Simulation summary

Compound, Symmetry, Functional, Formation energy [eV per atom]
Ni2PdPtMn2, P4/mmm, r2SCAN meta-GGA, -0.26
RbTb2CuS4, Cmcm, r2SCAN meta-GGA, -1.93
arsenopyrite-type RuSbTe, P21/c, r2SCAN meta-GGA, -0.36
Ru2MgGe2, I4/mmm, r2SCAN meta-GGA, -0.25